DFT results

| formula | symmetry | method | result |
|---|---|---|---|
| intermetallic Ru2OsIr3Zn2 | P-6m2, hexagonal | PBE | unit cell volume 113.0 Å³; number of formula units Z 1 |
| ordered CaMg0.5Zn1.5 | R-3m, rhombohedral | AM05 | cell volume V (hexagonal axes, 18 atoms) 365.3 Å³ |
| sodium protactinium oxide NaPaO3 | Pnma, orthorhombic | r²SCAN | volume of the conventional unit cell (20 atoms) 289.8 Å³ |
| zinc aluminum selenide ZnAl4Se3 | Pmn2_1, orthorhombic | r²SCAN+rVV10 | unit-cell volume (16 atoms) 381.6 Å³ |
| W2S3O3 | C2/m, monoclinic | PET-MAD-S 1.6 (machine-learned potential) | cell volume V (Z = 2) 332.4 Å³; volume per atom 20.77 Å³ |
| Mg4SeTe3 | P-4m2, tetragonal | PET-OMAD-S (machine-learned potential) | unit-cell volume 251.1 Å³; number of formula units Z 1; volume per atom 31.39 Å³ |
| intermetallic CoAl5 | R-3c, rhombohedral | EAM (force field) | unit cell volume (hexagonal axes) 565.9 Å³; number of formula units Z 6 |
| intermetallic Fe2Al | P-3m1, trigonal | PBEsol | volume of the conventional unit cell 35.35 Å³; number of formula units Z 1 |
| ZrCuAl | Imma | PBEsol | volume of the unit cell (12 atoms) 190.4 Å³ |
| potassium silver gallium hydride K2AgGaH6 | Fm-3m, cubic | r²SCAN+rVV10 | unit cell volume (40 atoms) 471.2 Å³ |
| NbNO | C2/m, monoclinic | PBEsol | unit cell volume 321.3 Å³; number of formula units Z 8 |
| intermetallic CoAgAl5 | R3m, rhombohedral | PET-OMat-S (machine-learned potential) | unit cell volume (hexagonal axes) 323.4 Å³; number of atoms in the cell 21 |